DFT-PBEsol predicts that Cd₂PdSr₆ (P6̄2m) (wavelength: 633, thickness: 10) has an average C_abs/V of a small sphere in water (λ = 700–1350 nm) of 6.5 μm² per μm³ and an average interband ε2 from 800 to 2500 nm of 34.5.
r2SCAN+rVV10 predicts that PdSe₂Te₃ (P3̄m1) has an average C_abs/V of a small sphere in water (λ = 700–1350 nm) of 1.9 μm² per μm³ and an average C_abs/V of a small sphere in water (λ = 400–700 nm) of 11.6 μm² per μm³.